Task: estimate the r2SCAN+D3(BJ)-ATM result for AsC2InMo4 [P-6m2].
Answer: conventional cell volume 111.6 Å³ and number of formula units Z 1